{"formula": "NiCN2", "sg": "R-3m, no. 166", "xc": "PBEsol+SOC", "net moment per formula unit [μB]": 0.00}
{"formula": "Cu10MoV", "sg": "C2/m, no. 12", "xc": "DFT (r2SCAN)", "remark": "doubtful; another spin order may be lower", "net moment per formula unit [μB]": 1.00}
{"formula": "ThBC", "sg": "P4122, no. 91", "xc": "DFT (r2SCAN)", "net moment per formula unit [μB]": 0.00}
{"formula": "Cr2CuS2Te2", "sg": "Cm, no. 8", "xc": "hybrid DFT (HSE06)", "remark": "another spin order may be lower", "net moment per formula unit [μB]": 5.60}